At the r²SCAN level, an isolated Zn impurity in W$_{7}$Mo intermetallic (space group Im$\bar{3}$m, cubic) (remark: it replaces W) shows a heat of solution at saturation of 1.08 eV, a change of volume of -1.8 Å³ per solute atom and a strongest binding with a neighbouring vacancy of 0.15 eV.

At the PET-OMat-S+D3(BJ) (machine-learned potential) level, a two-dimensional structure of Ti$_{2}$Sn$_{3}$S$_{4}$Se$_{6}$ (space group Cm, monoclinic) (1 layer) shows a formation energy of -0.6 eV/atom.